First-principles data

CdCl6CsPu (Imma, orthorhombic) / r2SCAN+U / μ_Pu: 4.72 μB
Br6CdCeTl (P-31c, trigonal) / r2SCAN+U / occupation n_6s per Tl atom: 2.0 / barycentre of the filled part of the Tl 6s band referenced to the valence band edge Ev: -4.01 eV / occupation n_6p per Tl atom: 0.7 / occupation n_5d per Ce atom: 1.6 / occupation n_4f per Ce atom: 1.2 / barycentre of the filled part of the Ce 4f band referenced to the valence band edge Ev: -0.12 eV
Pu2Br3F2 (C2/m) / r2SCAN+rVV10 / CBM effective mass: 14.00 m_e
LaZnSi (P-6m2), +2% biaxial strain in the (0001) plane / r²SCAN / lattice parameter along the a axis: 4.294 Å / lattice parameter c: 4.367 Å / mass density: 5.535 g/cc / mean nearest-neighbour (NN) spacing: 2.754 Å / shortest La–neighbor distance in the first coordination shell: 3.303 Å / largest La–ligand distance in the first coordination shell: 3.303 Å